Formula  Space group  Theory  Remark  Highest zone-center phonon frequency [cm⁻¹]
tetragonal IrLa2Ca2  P4/mmm  PET-OMat-S (machine-learned potential)  without LO-TO splitting  211
YCu6O8Br  Fm-3m  r²SCAN  without LO-TO splitting  583